Calculated properties

1. Cu2Si2Yb (space group I4/mmm, tetragonal): PBEsol electron-phonon resistivity ρ_e-ph at 300 K in the lowest-resistivity direction (SOC included) 7.20 μΩ cm, ratio of the largest to the smallest principal resistivity with spin-orbit coupling (SOC) 1.36, electrical resistivity due to phonon scattering at 77 K in the Ziman approximation, with spin-orbit interaction 1.24 μΩ cm, temperature coefficient of resistivity (TCR) due to electron-phonon scattering at 300 K, including spin-orbit interaction 0.382 % per K
2. ThGa2 (space group P6/mmm): PBEsol electron-phonon resistivity ρ_e-ph at 300 K in the lowest-resistivity direction (SOC included) 18.34 μΩ cm, ratio of the largest to the smallest principal resistivity with spin-orbit coupling (SOC) 1.69, electrical resistivity due to phonon scattering at 77 K in the Ziman approximation, with spin-orbit interaction 4.00 μΩ cm, temperature coefficient of resistivity (TCR) due to electron-phonon scattering at 300 K, including spin-orbit interaction 0.35 % per K, τ_Drude (300 K, SOC) 39.1 fs, unscreened plasma energy ħω_p (PBEsol, spin-orbit interaction included) 2.43 eV